Simulation summary

FeCo4NiPd2 in Cm | GGA-PBEsol | unit-cell volume (32 atoms) 374.9 Å³
BrHg2P in P3m1 | GGA-PBE | unit-cell volume (4 atoms) 109.3 Å³ | volume per atom 27.32 Å³
MgO4S in Cmcm | r²SCAN+rVV10 | unit-cell volume (24 atoms) 260.2 Å³
TiRu7 in P-6m2 | GFN1-xTB (tight binding) | unit-cell volume (8 atoms) 114.3 Å³